Calculated properties

| compound | symmetry | functional | result |
|---|---|---|---|
| Ag2 Ca1 S4 Sn1 | I4̄2m, No. 121 | PBEsol | cell volume V (Z = 2) 395.8 Å³; volume per atom 24.74 Å³ |
| xenotime yttrium phosphate | I4₁/amd, No. 141 | PBE | cell volume (Z = 4) 294.7 Å³; volume per atom 12.28 Å³ |